Calculations on a random alloy of In0.375Ga0.625Se [P-6m2] with hybrid DFT (HSE06) yield a theoretical band gap in the presence of spin-orbit coupling of 1.51 eV and a theoretical bowing constant of the band gap of 0.21 eV.